| compound | symmetry | system | experimental value | method | result |
|---|---|---|---|---|---|
| ScRu | Pm-3m | on the lattice of TiRu | unstrained ScRu (B2, Pm-3m): Young's modulus = 155 GPa | PET-MAD-S 1.6 (machine-learned potential) | shear modulus (Hill average) 80.34 GPa; Young's modulus (Hill average) 214.6 GPa; elastic constant C11 368.3 GPa; elastic constant C12 141.5 GPa; elastic constant C44 63.60 GPa; Poisson's ratio (Hill average) 0.335 |
| KLaO2 | R-3m | - | - | PBEsol | shear modulus (Hill average) 38.21 GPa; Young's modulus (Hill average) 97.27 GPa; elastic constant C11 166.2 GPa; elastic constant C12 59.27 GPa; elastic constant C13 32.68 GPa |